Simulation summary

Calculations on Ag2MnAlTe4 (I-4) with r2SCAN+rVV10 yield a Te 5s-band center vs. E_F (occupied states) of -11.13 eV, an occupation n_5p per Te atom of 4.6 and a Te 5p-band center vs. E_F (occupied states) of -2.52 eV.